Calculated properties

formula  space group  theory  result
Nb2 W1  Fmmm  DFT-r2SCAN  principal EFG component Vzz at the Nb site -2.38 ×10²¹ V/m²; niobium electric field gradient (EFG) asymmetry parameter 0.88; Nb NQCC (absolute value) 18.4 MHz; maximum niobium nuclear quadrupole resonance (NQR) frequency 2.87 MHz; principal EFG component Vzz at the W site -8.82 ×10²¹ V/m²; tungsten electric field gradient (EFG) asymmetry parameter 0.86
Ta5 W4  P3̄m1  PET-MAD-S 1.6 (machine-learned potential)  wavenumber of the lowest-lying optical phonon at the Brillouin zone centre (negative if imaginary) 73.49 cm^-1